Crystal  Space group  Functional  Remark  Result
Li2TiCl4  Imma  r2SCAN+U+rVV10  -  cell volume 568.4 Å³; number of atoms in the cell 28
Mg2TiMnO6  P4/mmm  PBE  not the ground state  cell volume 107.6 Å³; number of formula units Z 1
NpAsS  P4/nmm  LDA  -  cell volume 111.8 Å³; number of formula units Z 2
tricalcium aluminate  R-3m  r2SCAN+rVV10  -  cell volume (hexagonal axes, Z = 9) 1350 Å³; volume per atom 13.64 Å³
PtCuAl  P-3m1  r2SCAN  -  cell volume (6 atoms) 81.76 Å³
manganese aluminum boride MAB phase  -  HSE06  -  cell volume 87.92 Å³; number of formula units Z 2
Sr2Zn6Ga3  P-62m  MACE-MPA-0 (machine-learned potential)  -  cell volume 229.8 Å³; number of atoms in the cell 11
bcc sodium  -  PBEsol  -  cell volume 71.80 Å³; number of atoms in the cell 2